{"compound": "scheelite-type barium tungsten oxide", "method": "r2SCAN", "depth of the self-trapped electron's level [eV]": 2.50, "electron self-trapping energy [eV]": 1.01}
{"compound": "Lu₂HgO₄", "space_group": "C2/m, monoclinic", "method": "r2SCAN", "depth of the self-trapped electron's level [eV]": 1.26, "electron self-trapping energy [eV]": 0.39, "depth of the level of an electron self-trapped on Lu [eV]": 0.00}
{"compound": "Bi₄Zr₃O₁₂", "space_group": "Ccc2, orthorhombic", "method": "r2SCAN", "depth of the self-trapped electron's level [eV]": 1.76, "electron self-trapping energy [eV]": 0.17, "self-trapping energy of an electron on a metal or metalloid [eV]": 0.17}
{"compound": "LiSr₃TaO₆", "space_group": "R-3c, rhombohedral", "method": "r2SCAN", "depth of the self-trapped electron's level [eV]": 1.23, "electron self-trapping energy [eV]": 0.33, "self-trapping energy of an electron on a metal or metalloid [eV]": 0.33}
{"compound": "triclinic bismuth orthoniobate", "method": "r2SCAN", "depth of the self-trapped electron's level [eV]": 0.79, "electron self-trapping energy [eV]": 0.24, "depth of the level of an electron self-trapped on Bi [eV]": 0.00}